First-principles data

At the derived from the RPA on formation and cohesion (on PBEsol's orbitals) level, monoclinic Ga2S3 (Cc) shows an E_form(RPA) normalised by the number of S atoms of -1.37 eV.